formula, space group, system, theory, result
LiO₂Cl, Cmcm, under 2 GPa pressure, LDA, lowest optical phonon frequency at Γ (imaginary shown as negative) 67.86 1/cm
YLu₃C₂F₄, Cm, -, PET-MAD-S 1.6 (machine-learned potential), lowest optical phonon frequency at Γ (imaginary shown as negative) 95.34 1/cm
Ti-Ir-Pt-Co compound TiIrPtCo, Pmmm, -, PET-OMat-S (machine-learned potential), lowest optical phonon frequency at Γ (imaginary shown as negative) 111.2 1/cm
In-Zn-Ga compound InZnGa₆, P4/mmm, -, PET-OMat-S (machine-learned potential), lowest optical phonon frequency at Γ (imaginary shown as negative) 11.36 1/cm
indium cadmium fluoride (In₂CdF₄), I4/mmm, -, r2SCAN+rVV10, lowest optical phonon frequency at Γ (imaginary shown as negative) 62.68 1/cm
Zr-V-In compound Zr₂VIn, P4/mmm, -, HSE06, lowest optical phonon frequency at Γ (imaginary shown as negative) 115.7 1/cm
rubidium sodium indium iodide (Rb₂NaInI₄), P2/m, -, PET-OMAD-S+D3(BJ) (machine-learned potential), lowest optical phonon frequency at Γ (imaginary shown as negative) 18.37 1/cm
Ca-Sc-Ir compound CaSc₂Ir₃, P4/mmm, -, r²SCAN, lowest optical phonon frequency at Γ (imaginary shown as negative) 77.80 1/cm
zirconium titanium tantalum nitride (ZrTi₂TaN₄), P2/m, -, SevenNet-0 (machine-learned potential), lowest optical phonon frequency at Γ (imaginary shown as negative) -44.92 1/cm
magnesium lead tin selenide (MgPb₂SnSe₄), C2/m, under 2 GPa pressure, r²SCAN, lowest optical phonon frequency at Γ (imaginary shown as negative) 49.34 1/cm
MgTiZnGa, Pmmm, -, r²SCAN, lowest optical phonon frequency at Γ (imaginary shown as negative) 129.1 1/cm
kesterite Cu₂ZnGeS₄, I4̄, (100)-plane biaxial strain: +3%, GGA-PBEsol, lowest optical phonon frequency at Γ (imaginary shown as negative) 82.28 1/cm
BaB₂GeO₆, R3̄, +0.75% [0001] uniaxial strain, r2SCAN+D3(BJ), lowest optical phonon frequency at Γ (imaginary shown as negative) 106.3 1/cm; average electronic part of the relative permittivity 3.097; orientationally averaged refractive index in the long-wavelength limit 1.760; birefringence (n_e − n_o) -0.088
half-Heusler TiPtGe, -, -, SOGGA11, lowest optical phonon frequency at Γ (imaginary shown as negative) 197.1 1/cm
beryllium silver tin telluride (BeAg₂SnTe₄), I4̄2m, -, HSE06, lowest optical phonon frequency at Γ (imaginary shown as negative) 42.26 1/cm
titanium lithium antimonide (Ti₂LiSb₃), P4̄m2, -, PET-OMAD-S (machine-learned potential), lowest optical phonon frequency at Γ (imaginary shown as negative) 74.52 1/cm